Calculated properties

Crystal, Symmetry, Functional, Result, observed
SbAs3Se6, P1, r²SCAN+D4, calculated density 4.99 g/cm3; energy above the convex hull of competing phases 9 meV/atom, -
LaFeSi2, "Cmcm, orthorhombic", r2SCAN meta-GGA, calculated density 5.60 g/cm3; energy above the convex hull of competing phases 3 meV/atom; crystal binding energy relative to isolated atoms 5.06 eV per atom; density of states at the Fermi level 0.39 per eV per atom, -
Nd2FeAlO6, P21/c, HSE06 hybrid DFT, calculated density 6.89 g/cm3, -
PbGeTeO6, P312, r2SCAN meta-GGA, calculated density 6.77 g/cm3; energy above the convex hull of competing phases -36 meV/atom; crystal binding energy relative to isolated atoms 4.33 eV per atom, -
PCl9, "P-421m, tetragonal", r²SCAN+D4, calculated density 2.01 g/cm3; energy above the convex hull of competing phases 4 meV/atom, -
AgCuF4, "P-1, triclinic", r2SCAN meta-GGA, calculated density 5.17 g/cm3; crystal binding energy relative to isolated atoms 3.28 eV per atom, -
Hf2MnIr, P4/mmm, r2SCAN meta-GGA, calculated density 15.20 g/cm3; crystal binding energy relative to isolated atoms 6.35 eV per atom; density of states at the Fermi level 0.28 per eV per atom, -
Li2SrS2, P-3m1, r²SCAN+rVV10, calculated density 2.72 g/cm3; energy above the convex hull of competing phases 20 meV/atom; crystal binding energy relative to isolated atoms 4.14 eV per atom, -
Nd2GeS, "P4/mmm, tetragonal", r²SCAN+rVV10, calculated density 6.33 g/cm3; density of states at the Fermi level 0.18 per eV per atom, -
bcc elemental antimony, -, r²SCAN+rVV10, calculated density 7.63 g/cm3; energy above the convex hull of competing phases 319 meV/atom; crystal binding energy relative to isolated atoms 2.48 eV per atom; density of states at the Fermi level 0.59 per eV per atom, "Sb (R-3m): cohesive energy = 63.2 kcal/mol (enthalpy of atomization); Sb (grey, R-3m): density = 6.68 g/cm³ (293 K)"
YRh2, Fd-3m, r2SCAN meta-GGA, calculated density 9.28 g/cm3; energy above the convex hull of competing phases -83 meV/atom; crystal binding energy relative to isolated atoms 5.77 eV per atom; density of states at the Fermi level 0.48 per eV per atom, -
KTlCl2, "P4/mmm, tetragonal", r2SCAN meta-GGA, calculated density 4.04 g/cm3; energy above the convex hull of competing phases 2 meV/atom; crystal binding energy relative to isolated atoms 3.09 eV per atom, -
Re7B3, "P63mc, hexagonal", DFT (PBEsol), calculated density 18.78 g/cm3; density of states at the Fermi level 0.50 per eV per atom, "density = 18.63 g/cm³ (hexagonal, theoretical density)"
Na2CoNH2, "Immm, orthorhombic", r2SCAN meta-GGA, calculated density 2.75 g/cm3; energy above the convex hull of competing phases 200 meV/atom; crystal binding energy relative to isolated atoms 2.80 eV per atom; density of states at the Fermi level 0.16 per eV per atom, -
HfTaN2, "R-3m, rhombohedral", r2SCAN meta-GGA, calculated density 14.53 g/cm3; energy above the convex hull of competing phases 197 meV/atom; crystal binding energy relative to isolated atoms 7.42 eV per atom; density of states at the Fermi level 0.32 per eV per atom, -
caesium bismuth bromide perovskite, -, r²SCAN+rVV10, calculated density 4.82 g/cm3; energy above the convex hull of competing phases -19 meV/atom; crystal binding energy relative to isolated atoms 2.91 eV per atom, density = 4.65 g/cm³
SrAu2GeS4, I222, DFT (PBE), calculated density 5.53 g/cm3; energy above the convex hull of competing phases 21 meV/atom; crystal binding energy relative to isolated atoms 3.66 eV per atom, -
TlBiF4, "P21, monoclinic", r2SCAN meta-GGA, calculated density 8.35 g/cm3; energy above the convex hull of competing phases 11 meV/atom; crystal binding energy relative to isolated atoms 3.70 eV per atom, -
RbVO3, P4mm, r2SCAN meta-GGA, calculated density 4.20 g/cm3; crystal binding energy relative to isolated atoms 5.20 eV per atom, -
ordered Na0.5Li0.5BaF3, "Fm-3m, cubic", r2SCAN meta-GGA, calculated density 5.12 g/cm3; energy above the convex hull of competing phases 44 meV/atom; crystal binding energy relative to isolated atoms 4.90 eV per atom, -
PtCuBe2, I4/mmm, r2SCAN meta-GGA, calculated density 10.80 g/cm3; energy above the convex hull of competing phases 25 meV/atom; density of states at the Fermi level 0.29 per eV per atom, -
CsCON, "R-3c, rhombohedral", r2SCAN meta-GGA, calculated density 3.82 g/cm3; energy above the convex hull of competing phases -32 meV/atom; crystal binding energy relative to isolated atoms 5.08 eV per atom, -
Ti2SbTe2, "P-3m1, trigonal", r²SCAN+rVV10, calculated density 6.13 g/cm3; energy above the convex hull of competing phases 85 meV/atom; crystal binding energy relative to isolated atoms 4.19 eV per atom; density of states at the Fermi level 0.57 per eV per atom, -
Ta4GeTe2, "I4/mmm, tetragonal", DFT (PBE), calculated density 11.70 g/cm3; energy above the convex hull of competing phases 174 meV/atom; crystal binding energy relative to isolated atoms 6.02 eV per atom; density of states at the Fermi level 0.72 per eV per atom, -
InBN2, P-4m2, DFT (PBEsol), calculated density 6.426 g/cm3; mean NN distance 1.777 angstrom; unit-cell edge length a 2.920 angstrom; lattice constant c 4.657 angstrom; average of the 4 shortest interatomic distances from the In site 2.114 angstrom, -
Ta2OsB2, P4/mbm, DFT (PBE), calculated density 15.83 g/cm3; energy above the convex hull of competing phases 20 meV/atom; crystal binding energy relative to isolated atoms 8.08 eV per atom; density of states at the Fermi level 0.37 per eV per atom, -
TiRuF6, "R-3, rhombohedral", r²SCAN+rVV10, calculated density 4.43 g/cm3; energy above the convex hull of competing phases 68 meV/atom; crystal binding energy relative to isolated atoms 4.95 eV per atom, -
hexagonal lithium zinc antimonide, "P63mc, hexagonal", r²SCAN+rVV10, calculated density 5.38 g/cm3; energy above the convex hull of competing phases -52 meV/atom; crystal binding energy relative to isolated atoms 2.47 eV per atom, density = 5.222 g/cm³ (GaGeLi type)
LiScPtSn, "F-43m, cubic", DFT (PBE), calculated density 8.75 g/cm3; energy above the convex hull of competing phases -85 meV/atom; crystal binding energy relative to isolated atoms 4.53 eV per atom, -
caesium hexafluorotantalate, "Fm-3m, cubic", r2SCAN meta-GGA, calculated density 2.97 g/cm3; energy above the convex hull of competing phases 34 meV/atom; crystal binding energy relative to isolated atoms 5.24 eV per atom, -
GaV5O10, "P-1, triclinic", r²SCAN+U, calculated density 4.92 g/cm3; energy above the convex hull of competing phases 11 meV/atom, -
Na5Mg3Mn2Se10, C2/m, r2SCAN meta-GGA, calculated density 4.13 g/cm3; energy above the convex hull of competing phases 30 meV/atom; crystal binding energy relative to isolated atoms 3.23 eV per atom; density of states at the Fermi level 0.29 per eV per atom, -